PBEsol run on Mn5Fe3Co4Si4 in P-43m (remark: doubtful) finished: unit-cell volume = 170.1 Å³, number of formula units Z = 1